1. SrBiCuSe3 (P21/m): r2SCAN+rVV10 phonon contribution to the entropy (T = 50 K) 42.6 J/(mol K), phonon contribution to the entropy (T = 100 K) 111.0 J/(mol K), phonon contribution to the entropy (T = 200 K) 202.8 J/(mol K), phonon contribution to the entropy (T = 298 K) 259.8 J/(mol K), phonon contribution to the entropy (T = 600 K) 363.0 J/(mol K), phonon contribution to the entropy (T = 1000 K) 439.2 J/(mol K)
2. monoclinic Co2Sb3Te (Pm, no. 6): r²SCAN energy above the hull (EAH) 18 meV atom⁻¹, cohesive energy of the solid 3.36 eV atom⁻¹, total DOS at the Fermi energy 0.24 per eV per atom, Sommerfeld parameter γ from the bare DOS at E_F 3.36 mJ/(mol K²), density ρ 8.23 g/cm³, formation energy with SOC -0.131 eV atom⁻¹
3. Ti4ZnCoN2 (Amm2): PBEsol+DMFT Sommerfeld coefficient γ 16.288 mJ/(mol K²)
4. NpNi2Ge2 (I4/mmm): r²SCAN cohesive energy of the solid 4.86 eV atom⁻¹, total DOS at the Fermi energy 0.73 per eV per atom, Sommerfeld parameter γ from the bare DOS at E_F 8.55 mJ/(mol K²), density ρ 10.28 g/cm³, formation energy with SOC -0.557 eV atom⁻¹
5. amorphous Fe–Nb–Ag–B alloy (75.8 at.% Fe, 2 at.% Nb, 0.2 at.% Ag and 22 at.% B): r²SCAN (remark: a learned potential made the glass) vibrational entropy (300 K) 2.92 k_B per atom, zero point energy E_ZP 50.5 meV atom⁻¹
6. monoclinic Sr3Cu4Au2 (C2/m, no. 12): r²SCAN energy above the hull (EAH) 61 meV atom⁻¹, cohesive energy of the solid 3.42 eV atom⁻¹, total DOS at the Fermi energy 0.35 per eV per atom, Sommerfeld parameter γ from the bare DOS at E_F 7.47 mJ/(mol K²), density ρ 7.25 g/cm³, formation energy with SOC -0.338 eV atom⁻¹
7. orthorhombic Ca6MgGa2 (Immm, no. 71): r²SCAN energy above the hull (EAH) 33 meV atom⁻¹, cohesive energy of the solid 2.48 eV atom⁻¹, total DOS at the Fermi energy 0.58 per eV per atom, Sommerfeld parameter γ from the bare DOS at E_F 12.24 mJ/(mol K²), density ρ 2.27 g/cm³
8. monoclinic Ca3SbO6 (C2/m, no. 12): r²SCAN energy above the hull (EAH) 81 meV atom⁻¹, cohesive energy of the solid 5.09 eV atom⁻¹, total DOS at the Fermi energy 0.16 per eV per atom, Sommerfeld parameter γ from the bare DOS at E_F 3.8 mJ/(mol K²), density ρ 4.11 g/cm³, formation energy with SOC -2.502 eV atom⁻¹